Computed values

We ran r2SCAN on Cs2TlSbF6 (R3) and found that its principal component of the electric field gradient at the thallium site is -10.5 ×10²¹ V/m², its ηQ(Tl) is 0.00, its principal component of the electric field gradient at the antimony site is -26.8 ×10²¹ V/m², its ηQ(Sb) is 0.00, its Sb NQCC (absolute value) is 352 MHz and its Sb NQR frequency ν_NQR (highest line) is 105 MHz.